Simulation summary

[HSE06+D3] O₂₂Pb₁₈PdTi (I4, tetragonal): cell volume (Z = 2) = 1486 Å³